- In2SeS (P3m1), sheet, 4 layers: PET-MAD-S 1.6+D3(BJ) (machine-learned potential) cleavage energy 0.29 J/m2
- Hf₂ZrS₂Se₄ (Cm, monoclinic), nanosheet, number of layers: 1: MACE-MPA-0+D3(BJ) (machine-learned potential) cleavage energy 0.43 J/m2
- W₃S₄Se₂ (Cm, monoclinic), nanosheet, number of layers: 2: PBE+D3(BJ) cleavage energy 0.60 J/m2
- WSSe (Cm, monoclinic), nanosheet, number of layers: 1: PBE+D3(BJ) cleavage energy 0.55 J/m2